DFT results

Q: What does r2SCAN give for V2Se3 (space group P2_1/m, #11)?
A: The degree of spin polarisation at the Fermi energy is -26 %.

Q: What does r2SCAN give for Pd4Pt7Cu (space group P-3m1, #164)?
A: The degree of spin polarisation at the Fermi energy is -22 %.